DFT results

With r2SCAN+D3(BJ), we obtain for C₂H₆Zn in #14 (under 0.5 GPa pressure) a lowest q = 0 optical phonon frequency ν_opt (minus sign if imaginary) of 57.13 1/cm.